Mg$_3$Al (Fmmm) by EAM (force field) => unit cell volume (Z = 4) 336.4 Å³, volume per atom 21.03 Å³
Ti$_3$NbN$_4$ (Pm$\bar{3}$m) by DFT (PBEsol) => volume of the unit cell 77.16 Å³, number of formula units Z 1
LiWF$_5$ (P4/n) by r2SCAN meta-GGA => volume of the unit cell 190.3 Å³, number of formula units Z 2
Nb2MoAl12 (Cm) by r2SCAN meta-GGA => volume of the conventional unit cell (Z = 2) 494.4 Å³
Sn3SSe5 (P3m1) by r2SCAN+D3(BJ) => unit cell volume (9 atoms) 231.6 Å³
Ti$_2$AgLi (P4mm) by r2SCAN+D3(BJ) => unit cell volume 66.32 Å³, number of formula units Z 1
BaCu2 (P6/mmm) by r2SCAN meta-GGA => unit-cell volume (3 atoms) 73.62 Å³
ordered ZnSe$_{0.125}$Te$_{0.875}$ (Pmm2) by PET-OMat-S (machine-learned potential) => volume of the unit cell 460.6 Å³, number of atoms in the cell 16
Cu$_2$O(SO$_4$) (C2/m) by revPBE+D3 => volume of the unit cell (32 atoms) 387.2 Å³
LiCaGa2 (F-43m) by DFT (PBE) => unit cell volume 321.9 Å³, number of atoms in the cell 16
ordered Cd$_{0.6}$Mg$_{0.4}$Se (Imm2) by r2SCAN meta-GGA => unit cell volume (20 atoms) 555.2 Å³
HfGeO$_4$ (P$\bar{4}$m2) by DFT (PBE) => cell volume V 65.10 Å³, number of formula units Z 1